Computed values

Compound  Functional  Spacing [Å]
TiAl(101) on Al2O3(11−20) (corundum structure)  r2SCAN+rVV10  1.66
ilmenite-structured magnesium titanate (0001) covered by ruthenium (0001)  r2SCAN+rVV10  2.20
trigonal boria-structured boron oxide (01−11) covered by cobalt (0001)  r2SCAN+rVV10  2.01
B-type pentoxide-structured tantalum pentoxide (100) covered by CuAu (101)  r2SCAN+rVV10  2.11
ZrO2-terminated cubic perovskite-structured barium zirconate (001) covered by iridium (111)  r2SCAN+rVV10  2.26
scheelite-structured lead tungstate (101) covered by indium (101)  r2SCAN+rVV10  2.72
alumina (100) (β-gallia type) covered by rhodium (001)  r2SCAN+rVV10  2.30
Ta(110) on MoN(10−10) (δ-MoN structure)  r2SCAN+rVV10  1.54
rock salt-structured sodium chloride (001) covered by palladium (001)  r2SCAN+rVV10  2.64
lithium niobate-structured lithium tantalate (10−10) covered by iridium (111)  r2SCAN+rVV10  2.09
fluorite-structured lead fluoride (111) covered by cobalt (0001)  r2SCAN+rVV10  2.15